DFT results

Q: What does revPBE give for Ga₂AsSb (P3m1)?
A: The conventional cell volume is 110.2 Å³ and the number of atoms in the cell is 4.

Task: estimate the DFT-PBEsol result for TaVO₅ (I4mm).
Answer: conventional cell volume 236.8 Å³ and number of atoms in the cell 14

Task: estimate the DFT-PBEsol result for Ag₂Cu₂ZnCd (Imm2).
Answer: conventional cell volume 190.1 Å³, number of formula units Z 2 and volume per atom 15.84 Å³

Q: What does MACE-MPA-0 (machine-learned potential) give for PtPdGe₂Si₂ (R3̄m)?
A: The conventional cell volume (hexagonal axes) is 316.6 Å³ and the number of formula units Z is 3.

Task: estimate the DFT-PBEsol result for WC-type NbN (P-6m2).
Answer: conventional cell volume (2 atoms) 21.19 Å³

Task: estimate the DFT-r2SCAN result for YPd2Al3 (P6/mmm).
Answer: conventional cell volume (6 atoms) 104.7 Å³ and volume per atom 17.45 Å³

Task: estimate the HSE06+D3 result for Ag2InGaSe4 (I-4).
Answer: conventional cell volume 406.7 Å³ and number of formula units Z 2

Q: What does SCAN+rVV10 give for indium suboxide (P3̄m1)?
A: The conventional cell volume is 59.72 Å³ and the number of atoms in the cell is 3.